Computed values

With PET-OMAD-S (machine-learned potential), we obtain for luzonite-type Ga₃InP₄ (#215) a volume of the conventional unit cell of 171.0 Å³, a number of atoms in the cell of 8 and a volume per atom of 21.38 Å³.
Calculations on orthorhombic scandium bismuth selenide Sc₃BiSe₂ (#71) with GGA-PBEsol yield a volume of the conventional unit cell of 262.3 Å³ and a number of formula units Z of 2.
Calculations on tetragonal intermetallic Ag₈Pb (#139) with SOGGA11 yield a volume of the conventional unit cell (Z = 2) of 354.4 Å³.
With r2SCAN meta-GGA, we obtain for rhombohedral potassium manganese bromide K₄MnBr₆ (#167) a volume of the conventional unit cell (hexagonal axes, Z = 6) of 2158 Å³.
With GGA-PBEsol, we obtain for Ca2SnTe3 (Immm) a volume of the conventional unit cell (Z = 2) of 377.4 Å³ and a volume per atom of 31.45 Å³.
Calculations on rhombohedral magnesium tin antimonide MgSnSb₂ (#160) with r2SCAN meta-GGA yield a volume of the conventional unit cell (hexagonal axes, 12 atoms) of 417.6 Å³.
Calculations on monoclinic lutetium cobalt fluoride LuCoF₅ (#15) with GGA-PBEsol yield a volume of the conventional unit cell (Z = 4) of 392.7 Å³.
With r2SCAN meta-GGA, we obtain for hexagonal thallium cadmium vanadium oxide TlCdVO₄ (#173) a volume of the conventional unit cell of 261.8 Å³ and a number of atoms in the cell of 14.
With GGA-PBE, we obtain for NbZrO4 (P-4m2) a volume of the conventional unit cell (6 atoms) of 66.86 Å³.
With GGA-PBEsol, we obtain for hexagonal cesium magnesium tribromide (CsMgBr₃) (#194) a volume of the conventional unit cell (10 atoms) of 319.3 Å³.
Calculations on Li8Se3O (Pm-3m) with r2SCAN meta-GGA yield a volume of the conventional unit cell of 181.5 Å³ and a number of atoms in the cell of 12.
Calculations on orthorhombic intermetallic TiTaMoCo (#44) with MACE-MPA-0 (machine-learned potential) yield a volume of the conventional unit cell (Z = 2) of 121.7 Å³.